First-principles data

Within DFT-r2SCAN, Cu4TiS4 (space group I-42m, tetragonal) is found to have a gap slope with pressure of -0.6 meV/GPa, a calculated gap slope with log volume of 0.05 eV, a calculated least direct gap slope with log volume of -0.14 eV and a hydrostatic bulk modulus of 83.5 GPa.
Pb2Bi2Se5 (space group P-3m1, trigonal) was studied in r²SCAN+rVV10, where its gap slope with pressure equals -126 meV/GPa, its calculated gap slope with log volume equals 4.77 eV, its calculated least direct gap slope with log volume equals 4.77 eV and its hydrostatic bulk modulus equals 37.8 GPa.